tetragonal Na4CuO4 in I4/m by r2SCAN+rVV10 -> volumetric mass density 3.17 g cm⁻³, cohesive energy per atom 3.45 eV per atom
cubic CsRb2As in Fm-3m by r2SCAN -> volumetric mass density 4.02 g cm⁻³, cohesive energy per atom 1.66 eV per atom
tetragonal NaPb3Bi in I4mm by r2SCAN -> volumetric mass density 9.31 g cm⁻³, formation energy ΔE_cp relative to the most competing phases 88 meV/atom, cohesive energy per atom 2.44 eV per atom, electronic DOS g(E_F) 0.48 per eV per atom
hexagonal ScNbMn2Si2 in P-62m by r2SCAN -> volumetric mass density 5.48 g cm⁻³, formation energy ΔE_cp relative to the most competing phases 32 meV/atom, cohesive energy per atom 4.99 eV per atom, electronic DOS g(E_F) 0.60 per eV per atom
orthorhombic U2Ge in Pnma by r2SCAN -> volumetric mass density 13.74 g cm⁻³, formation energy ΔE_cp relative to the most competing phases -45 meV/atom, cohesive energy per atom 5.27 eV per atom, electronic DOS g(E_F) 1.26 per eV per atom
GaSnO(BO3) in Pmn21 by r2SCAN+rVV10 -> volumetric mass density 4.96 g cm⁻³, formation energy ΔE_cp relative to the most competing phases 138 meV/atom, cohesive energy per atom 5.46 eV per atom
BaPd2Ga in Pmmn by r2SCAN+rVV10 -> volumetric mass density 7.51 g cm⁻³, cohesive energy per atom 4.25 eV per atom, electronic DOS g(E_F) 0.325 per eV per atom
NaMn2AsTe in P2/m by r2SCAN+rVV10 -> volumetric mass density 4.64 g cm⁻³, formation energy ΔE_cp relative to the most competing phases 36 meV/atom, cohesive energy per atom 3.36 eV per atom
tetragonal Gd3Pt2Au4In3 in I4/mmm by r2SCAN -> volumetric mass density 13.23 g cm⁻³, formation energy ΔE_cp relative to the most competing phases 48 meV/atom, cohesive energy per atom 4.49 eV per atom, electronic DOS g(E_F) 0.46 per eV per atom
cubic Ti2Ir6B in Fm-3m by r2SCAN -> volumetric mass density 16.98 g cm⁻³, cohesive energy per atom 7.24 eV per atom, electronic DOS g(E_F) 0.329 per eV per atom
LiGa2 in I4/mmm by r2SCAN -> volumetric mass density 4.60 g cm⁻³, formation energy ΔE_cp relative to the most competing phases 182 meV/atom, cohesive energy per atom 2.53 eV per atom, electronic DOS g(E_F) 0.25 per eV per atom
CsTh2S6 in Imm2 by r2SCAN+rVV10 -> volumetric mass density 5.38 g cm⁻³, cohesive energy per atom 5.37 eV per atom, electronic DOS g(E_F) 0.094 per eV per atom
CsTl2I5 in R3 by r2SCAN+rVV10 -> volumetric mass density 5.08 g cm⁻³, cohesive energy per atom 2.33 eV per atom
monoclinic LuOAt in P21/m by r2SCAN+D4 -> volumetric mass density 7.89 g cm⁻³
rhombohedral LiFe3PdP12 in R-3 by r2SCAN -> volumetric mass density 4.52 g cm⁻³, formation energy ΔE_cp relative to the most competing phases 24 meV/atom, cohesive energy per atom 3.96 eV per atom, electronic DOS g(E_F) 0.27 per eV per atom
orthorhombic LaNiB4 in Cmmm by r2SCAN -> volumetric mass density 6.09 g cm⁻³, formation energy ΔE_cp relative to the most competing phases 197 meV/atom, cohesive energy per atom 5.95 eV per atom, electronic DOS g(E_F) 0.22 per eV per atom
hexagonal NbCoP2 in P63/mmc by r2SCAN -> volumetric mass density 6.43 g cm⁻³, formation energy ΔE_cp relative to the most competing phases 26 meV/atom, cohesive energy per atom 5.26 eV per atom, electronic DOS g(E_F) 0.41 per eV per atom
cubic MoZn7 in Fm-3m by r2SCAN -> volumetric mass density 8.05 g cm⁻³, cohesive energy per atom 2.01 eV per atom, electronic DOS g(E_F) 0.27 per eV per atom
orthorhombic calcium metagermanate perovskite by r2SCAN -> volumetric mass density 5.15 g cm⁻³, formation energy ΔE_cp relative to the most competing phases 65 meV/atom, cohesive energy per atom 5.37 eV per atom [observed: density = 5.17 g/cm³ (perovskite)]
orthorhombic Rb2SnAs2 in Ibam by r2SCAN+rVV10 -> volumetric mass density 4.06 g cm⁻³, formation energy ΔE_cp relative to the most competing phases -7 meV/atom, cohesive energy per atom 2.80 eV per atom
As4O6 in I-43m by r2SCAN+rVV10 -> volumetric mass density 3.45 g cm⁻³, formation energy ΔE_cp relative to the most competing phases 87 meV/atom, cohesive energy per atom 4.15 eV per atom [observed: As4O6 (phase not stated): density = 3.884 g/cm³ (specific gravity); As4O6 (arsenolite, Fd-3m): cohesive energy = 4.1007 eV per atom (0 K)]
orthorhombic ZrTi2N4 in Pnma by r2SCAN -> volumetric mass density 4.66 g cm⁻³, cohesive energy per atom 6.48 eV per atom
rhombohedral calcium hexafluorosilicate in R-3m by r2SCAN -> volumetric mass density 3.52 g cm⁻³, formation energy ΔE_cp relative to the most competing phases 42 meV/atom, cohesive energy per atom 5.23 eV per atom [observed: CaSiF6 (phase not stated): density = 2.66 g/cm³ (291 K)]
Cr2O3(SO4)2 in P-1 by r2SCAN+U -> volumetric mass density 3.22 g cm⁻³
orthorhombic Ta3SnB in Cmcm by r2SCAN+rVV10 -> volumetric mass density 13.95 g cm⁻³, formation energy ΔE_cp relative to the most competing phases 136 meV/atom, cohesive energy per atom 7.24 eV per atom, electronic DOS g(E_F) 0.43 per eV per atom
monoclinic CsNiO2 in C2/m by r2SCAN+U -> volumetric mass density 4.24 g cm⁻³, formation energy ΔE_cp relative to the most competing phases -4 meV/atom
tetragonal HfTa2Os2 in I4/mmm by r2SCAN -> volumetric mass density 18.19 g cm⁻³, formation energy ΔE_cp relative to the most competing phases 33 meV/atom, cohesive energy per atom 8.21 eV per atom, electronic DOS g(E_F) 0.42 per eV per atom
monoclinic AgCrF5 in C2/c by r2SCAN -> volumetric mass density 4.30 g cm⁻³, formation energy ΔE_cp relative to the most competing phases 11 meV/atom, cohesive energy per atom 3.87 eV per atom
tetragonal Zr2ReRu5B in I4mm by r2SCAN -> volumetric mass density 11.22 g cm⁻³, cohesive energy per atom 6.61 eV per atom, electronic DOS g(E_F) 0.81 per eV per atom
hexagonal BaTlSn4 in P6/mmm by r2SCAN+rVV10 -> volumetric mass density 7.49 g cm⁻³, formation energy ΔE_cp relative to the most competing phases 31 meV/atom, cohesive energy per atom 3.41 eV per atom, electronic DOS g(E_F) 0.44 per eV per atom
orthorhombic sodium selenate in Fddd by r2SCAN -> volumetric mass density 3.26 g cm⁻³, formation energy ΔE_cp relative to the most competing phases -135 meV/atom, cohesive energy per atom 3.78 eV per atom [observed: density = 3.213 g/cm³ (orthorhombic)]
PNF2 in Cmc21 by PBE -> volumetric mass density 1.88 g cm⁻³, formation energy ΔE_cp relative to the most competing phases -97 meV/atom, cohesive energy per atom 4.52 eV per atom [observed: PNF2 (monoclinic, high-temperature form, P21/c): density = 2.2 g/cm³ (pycnometry)]